First-principles data

1. a-Ni36Ir28Al20P16 (at.%): r2SCAN meta-GGA (remark: a learned potential made the glass; not converged) thermopower at 300 K 3.3 μV K⁻¹